DFT results

According to r2SCAN, Ca2Ni2In (Immm, orthorhombic) has a V_zz at the Ca nucleus of -1.94 ×10²¹ V/m², an asymmetry parameter of the electric field gradient at Ca of 0.99, a Ca quadrupolar coupling magnitude of 1.91 MHz, a Ca NQR frequency ν_NQR (highest line) of 0.367 MHz, a V_zz at the Ni nucleus of -1.83 ×10²¹ V/m² and an asymmetry parameter of the electric field gradient at Ni of 0.70.

At the r2SCAN+U level, SrCuTeO5 (C2/c) shows a V_zz at the Sr nucleus of 11.7 ×10²¹ V/m², an asymmetry parameter of the electric field gradient at Sr of 0.06, a Sr quadrupolar coupling magnitude of 86.0 MHz, a Sr NQR frequency ν_NQR (highest line) of 14.3 MHz, a V_zz at the Cu nucleus of -20.5 ×10²¹ V/m² and an asymmetry parameter of the electric field gradient at Cu of 0.09.

At the r2SCAN+U level, ZnAl2VO6 (C2/c, monoclinic) shows a V_zz at the Zn nucleus of 9.47 ×10²¹ V/m², an asymmetry parameter of the electric field gradient at Zn of 0.30, a Zn quadrupolar coupling magnitude of 27.9 MHz, a Zn NQR frequency ν_NQR (highest line) of 8.24 MHz, a V_zz at the Al nucleus of 1.37 ×10²¹ V/m² and an asymmetry parameter of the electric field gradient at Al of 0.87.

According to r2SCAN, La3YO6 (R-3, rhombohedral) has a V_zz at the La nucleus of -13.8 ×10²¹ V/m², an asymmetry parameter of the electric field gradient at La of 0.26, a La quadrupolar coupling magnitude of 68.8 MHz and a La NQR frequency ν_NQR (highest line) of 14.6 MHz.